r²SCAN predicts that ZnMnAl4Se8 in C2 (for T = 300 K) has a median free path (heat carriers) of 110 nm, a median speed (heat carriers) of 2.3 km/s and a median lifetime (heat carriers) of 45 ps.
r²SCAN gives IrF3 in R-3c (for T = 300 K) a median free path (heat carriers) of 62 nm, a median speed (heat carriers) of 3.1 km/s and a median lifetime (heat carriers) of 19 ps.
r²SCAN+rVV10 predicts that GeTeSe in P1 (for T = 600 K) has a median free path (heat carriers) of 6.0 nm, a median speed (heat carriers) of 1.5 km/s and a median lifetime (heat carriers) of 4.0 ps.
r²SCAN predicts that Ag3NSeO3 in R3c (for T = 300 K) has a median free path (heat carriers) of 3.6 nm, a median speed (heat carriers) of 1.4 km/s and a median lifetime (heat carriers) of 3.2 ps.